Computed values

formula	space group	theory	result
Au$_2$YSi$_2$	I4/mmm	PET-OMat-S (machine-learned potential)	unit cell volume 186.7 Å³; number of atoms in the cell 10
YCuSi2	P21/m	r2SCAN	volume of the unit cell 134.9 Å³; number of atoms in the cell 8; volume per atom 16.86 Å³